Computed values

Formula; Space group; Theory; Result
Ge3Pt4Zn5; #215; r2SCAN meta-GGA; "ω_log 6.5 meV; intrinsic London penetration depth calculated with r²SCAN 43 nm; r2SCAN superconducting coherence length in the clean limit 160 nm; Fermi-surface variation of the superconducting energy gap Δ calculated with r2SCAN 24 %; electron–phonon coupling constant times mean square phonon energy in r2SCAN 110 meV²"
Mo2N2Sr; #164; DFT (PBEsol); "ω_log 31.0 meV; London magnetic penetration depth of the defect-free crystal 109 nm; ξ_clean 1147 nm; product λ⟨ω²⟩ of EPC constant and mean square phonon frequency 714 meV²"
Heusler GaRu2Ti; -; DFT (PBEsol); "ω_log 19.9 meV; London magnetic penetration depth of the defect-free crystal 51 nm; ξ_clean 312 nm; Fermi-surface variation of the superconducting energy gap Δ 64 %; product λ⟨ω²⟩ of EPC constant and mean square phonon frequency 230 meV²"
AuBa3; #71; DFT (PBEsol); "ω_log 5.1 meV; product λ⟨ω²⟩ of EPC constant and mean square phonon frequency 11 meV²"
InPb2Tl; #123; DFT (PBEsol); "ω_log 4.8 meV; London magnetic penetration depth of the defect-free crystal 34 nm; ξ_clean 207 nm; Fermi-surface variation of the superconducting energy gap Δ 30 %; product λ⟨ω²⟩ of EPC constant and mean square phonon frequency 39 meV²"
I2La3Te2; #166; DFT (PBEsol); "ω_log 7.3 meV; London magnetic penetration depth of the defect-free crystal 78 nm; ξ_clean 528 nm; product λ⟨ω²⟩ of EPC constant and mean square phonon frequency 49 meV²"
MoP; #109; DFT (PBEsol); "ω_log 25.8 meV; London magnetic penetration depth of the defect-free crystal 53 nm; ξ_clean 138 nm; Fermi-surface variation of the superconducting energy gap Δ 112 %; product λ⟨ω²⟩ of EPC constant and mean square phonon frequency 506 meV²"
Hf2S3Zr3; #187; DFT (PBEsol); "ω_log 16.8 meV; London magnetic penetration depth of the defect-free crystal 128 nm; ξ_clean 632 nm; product λ⟨ω²⟩ of EPC constant and mean square phonon frequency 181 meV²"
BaGe2; #164; DFT (PBEsol); "ω_log 13.4 meV; product λ⟨ω²⟩ of EPC constant and mean square phonon frequency 50 meV²"
HfIrSi; #62; DFT (PBEsol); "ω_log 14.9 meV; London magnetic penetration depth of the defect-free crystal 91 nm; ξ_clean 52 nm; Fermi-surface variation of the superconducting energy gap Δ 24 %; product λ⟨ω²⟩ of EPC constant and mean square phonon frequency 296 meV²"
In5IrLa; #123; DFT (PBEsol); "ω_log 10.9 meV; product λ⟨ω²⟩ of EPC constant and mean square phonon frequency 43 meV²"